formula & space group & theory & result \\
\hline
Pb₂Bi₂S₅ & P-3m1, no. 164 & r²SCAN+rVV10 & cell volume (9 atoms) 235.6 Å³; volume per atom 26.18 Å³ \\
Ba2Au3In4Sb & P-4m2 & r2SCAN & cell volume 274.5 Å³; number of formula units Z 1 \\
Au₅Ni & P4/mmm, no. 123 & AM05 & cell volume (Z = 1) 94.73 Å³ \\
Y3PtIn3Si2 & P-62m & r2SCAN & volume of the unit cell (Z = 1) 195.1 Å³ \\
TlLuSCl₂ & Pnma, no. 62 & r²SCAN+rVV10 & cell volume V 520.4 Å³; number of atoms in the cell 20 \\
TiP₂O₇ & R3, no. 146 & r²SCAN+U+rVV10 & unit-cell volume (hexagonal axes, 120 atoms) 1529 Å³ \\
Sb₄As₃Se & Pm, no. 6 & r²SCAN+rVV10 & unit cell volume 205.4 Å³; number of atoms in the cell 8; volume per atom 25.67 Å³ \\
LiCdInSe₃ & Cm, no. 8 & r2SCAN & unit cell volume 325.1 Å³; number of atoms in the cell 12; volume per atom 27.09 Å³ \\
Ca2Al3 & Immm & HISS & unit cell volume 247.0 Å³; number of atoms in the cell 10 \\
Na₂GdAgI₆ & R3, no. 146 & PBE+U & volume of the unit cell (hexagonal axes, Z = 3) 1161 Å³; volume per atom 38.70 Å³ \\
LiLuS₂ & I4₁/amd, no. 141 & r2SCAN & unit-cell volume 310.9 Å³; number of atoms in the cell 16 \\
NaHgAs & P63/mmc & r²SCAN+rVV10 & unit cell volume (Z = 2) 144.8 Å³ \\
NiCrO₄ & Cmcm, no. 63 & r2SCAN & unit-cell volume (24 atoms) 271.9 Å³ \\
Bi₆VO₁₂ & R-3, no. 148 & r²SCAN+rVV10 & cell volume V (hexagonal axes, 57 atoms) 823.1 Å³ \\
FeNiZn₂ & P4/mmm, no. 123 & r2SCAN & volume of the conventional unit cell 48.44 Å³; number of formula units Z 1 \\
delta′-LiAl3 & Pm-3m & optB88-vdW & unit cell volume 67.15 Å³; number of formula units Z 1; volume per atom 16.79 Å³ \\